{"compound": "Ca3Tl", "space_group": "Fm-3m", "system": "(110) facet, top layer Ca3Tl, then Ca3Tl", "method": "r²SCAN", "tensile surface stress averaged over directions [N/m]": 1.5}